First-principles data

At the r²SCAN level, trigonal TiVSnC (P-3m1) shows a cell volume (Z = 2) of 113.2 Å³. At the EAM (force field) level, tetragonal Mo2Co (I4/mcm) shows a cell volume of 171.8 Å³, a number of formula units Z of 4 and a volume per atom of 14.32 Å³. According to r2SCAN+D4, rhombohedral LiBr (R-3m) has a cell volume (hexagonal axes, 12 atoms) of 304.8 Å³. According to r2SCAN+rVV10, La2Th (P-3m1) has a cell volume of 102.7 Å³ and a number of atoms in the cell of 3.